K2SrGeO4 (I-4) / r2SCAN / electron effective mass m* 0.44 m₀
SrYB12 (P4/mmm) / r2SCAN / bare conduction-electron plasma energy Ep 3.95 eV / lowest principal unscreened plasma frequency 3.22 eV / energy of the lowest-lying plasmon 1.53 eV / spectral width of the transmission window above the plasmon 0.89 eV / solar-weighted absorptance of an optically thick sample 59 % / luminous transmittance T_lum for a 10 nm thin film 81 %
La6Sn2SbTe3 (C2/m) / r2SCAN+rVV10 / unscreened plasma frequency 2.58 eV / rms electron group velocity at EF 6.04 ×10⁵ m/s / interconnect figure of merit ρλ 46.0 ×10⁻¹⁶ Ω m² / smallest principal plasma frequency 2.23 eV / maximum plasma energy ħω_p 2.80 eV / ρ0λ along the best axis 40.1 ×10⁻¹⁶ Ω m²
Ba2GeSi3O10 (P2_1), evaluated at temperature T = 300 K / r2SCAN / Λ_median of heat-carrying phonons 10 nm / median speed of heat-carrying phonons 2.3 km/s / median τ of heat-carrying phonons 4.4 ps
Cs2NpV3F12 (R-3m) / r2SCAN+U / ΔHf -3.3 eV/atom
Cu3GaAl2Se6 (C2), hole transport / HSE06 with spin–orbit coupling / Seebeck coefficient at 300 K and a carrier concentration of 1e+18 cm⁻³ 471 μV/K / Seebeck coefficient at 300 K and a carrier concentration of 1e+19 cm⁻³ 286 μV/K / Seebeck coefficient at 300 K and a carrier concentration of 1e+20 cm⁻³ 146 μV/K / Seebeck coefficient at 300 K and a carrier concentration of 1e+21 cm⁻³ 55 μV/K
MnTeO3 (Pnma) / r2SCAN+U / maximum phonon frequency 726 cm^-1 / highest Γ-point LO phonon wavenumber 726 cm^-1 / phonon band center 305 cm^-1 / Debye temperature from the mean phonon frequency 585 K / largest frequency gap in the phonon band structure 143 cm^-1 / zero-point energy 56.7 meV per atom
HfZr2Zn (Cmcm) / r2SCAN / ΔHf -0.1 eV/atom
LiH2At (Cmcm) / r2SCAN+rVV10 / 1s orbital population per H atom (occupied states) 1.0 / occupied H 1s band centre relative to the VBM -4.86 eV / 6p orbital population per At atom (occupied states) 5.6 / occupied At 6p band centre relative to the VBM -0.99 eV
Cs3Mg2PaS6 (C2/m) / r2SCAN+rVV10 shifted to the HSE06 gap / index of refraction at 589 nm for light polarized perpendicular to the ab-plane 2.23 / index of refraction along a at a wavelength of 589 nm 2.29 / refractive index nb at 589 nm 2.29
Y2TeS2 (Immm) / r2SCAN+rVV10 / minimum Y–S interatomic distance 2.71 Å / minimum Y–Te interatomic distance 3.06 Å
WInO4 (P2_1/c) / PBEsol (remark: without LO-TO splitting) / highest-frequency Γ mode without LO–TO splitting 763 cm^-1
NaRaBS3 (C2/m) / r2SCAN / valence-band separation Ev1 − Ev2 0.07 eV
Cs2TiSe3 (C2/m) / r2SCAN+rVV10 / theoretical Eg^dir 1.41 eV
δ-gallium(II) selenide, uniaxially strained by +2% along [1-100], zero transverse strain / rVV10 / lowest optical-branch frequency at the BZ center (negative for an imaginary mode) 11.40 cm^-1
strontium magnesium fluoride (Cmcm), conduction electrons / HSE06 with spin–orbit coupling / Seebeck coefficient at 300 K and a carrier concentration of 1e+18 cm⁻³ -422 μV/K / Seebeck coefficient at 300 K and a carrier concentration of 1e+19 cm⁻³ -230 μV/K / Seebeck coefficient at 300 K and a carrier concentration of 1e+20 cm⁻³ -78 μV/K
CuSi64(11-20) (R-3m), 16 Si termination above 16 Si and CuSi16 / r2SCAN / vacuum work function 4.9 eV
Pb2HfS4 (Pbam) / r2SCAN shifted to the HSE06 gap with spin–orbit coupling / theoretical absorption threshold measured from the band-gap energy 0.18 eV / photon energy at which the direct absorption coefficient reaches 10 μm⁻¹ 2.42 eV / direct absorption coefficient at 589 nm 6.1 per μm / ideal solar cell efficiency for a 0.5 μm thick absorber with direct absorption only 26.2 %
CaMg5Ga2(010) (Immm), 12.6 Å thick film / r2SCAN+SOC (remark: doubtful) / density of states N(E) averaged over approximately EF ± 0.2 eV 0.388 states/eV per atom
LiBeN (P21/c), Be vacancy / HSE06 / E(−1/0) - E_VBM 1.37 eV / E_CBM - E(−1/0) 2.53 eV / E(−2/−1) - E_VBM 1.80 eV / E_CBM - E(−2/−1) 2.10 eV
Hf3Nb2Se9Te (P3m1) / r2SCAN (remark: doubtful: it includes the strain energy of another functional's geometry) / ΔHf -1.2 eV/atom
C2BiO3 (C2/m), (100) biaxial strain, ε = -2.4% / G0W0+BSE / lowest direct exciton binding energy 1.511 eV / RI at 589 nm (incl. excitons) 2.183
stannite Cu2HgSnS4, evaluated at temperature T = 300 K / r2SCAN / lattice thermal conductivity 1.8 W/(m K) / isotopically pure lattice thermal conductivity 1.9 W/(m K) / κph with boundary scattering for 100 nm grains 1.2 W/(m K) / lattice heat diffusivity 1.0 mm²/s / constant-volume heat capacity 1.80 MJ/(m³ K) / anharmonic phonon line width in % of frequency (heat-capacity-weighted average) 2.9
Mg2AgAu (P4/mmm) / r2SCAN / EFG tensor eigenvalue Vzz for Mg -0.21 ×10²¹ V/m² / EFG asymmetry parameter η at the Mg site 0.66 / size of the Mg NMR quadrupolar coupling CQ 1.02 MHz / Mg NQR frequency ν_NQR (highest line) 0.285 MHz / EFG asymmetry parameter η at the Ag site 0.00
Fr4ZnBi2 (C222_1) / r2SCAN+rVV10 / ΔE_hull 0.0 meV per atom / crystallographic density Dx 6.42 g/cm^3 / DFT+SOC formation energy -0.471 eV/atom
magnesium hafnate (R-3) / r2SCAN / valence-band separation Ev1 − Ev2 0.00 eV
Cu2HgPbS2Se2 (Fmm2) / LDA / density of states N(E) averaged over approximately EF ± 0.2 eV 0.292 states/eV per atom
C13H10CuN2O4 (P21) / r2SCAN+rVV10 / site-projected magnetic moment of Cu 0.68 μB
La2YRh4Ge3 (P-4m2) / r2SCAN / imaginary dielectric function ε2 (interband only) at 3 eV 17 / imaginary dielectric function ε2 (interband only) at 5 eV 7.6
C12H8F3N3O (P-1) / r2SCAN+rVV10 / electron effective mass m* 16.00 m₀
Ba2AuAl7 (P4mm) / r2SCAN / minimum Au–Al interatomic distance 2.63 Å / nearest-neighbour spacing d(Al–Al) 2.71 Å / minimum Ba–Al interatomic distance 3.42 Å
TaVWMo (F-43m) / r2SCAN / Fermi-level density of states 0.84 per eV per atom